## triclinic C₂₂H₄₀N₁₀O₈ in P1̄, no. 2
r²SCAN+rVV10 results
electrons per atom (filled shells, N 2p): 4.0
band centre from the valence band top (filled shells, N 2p): -4.96 eV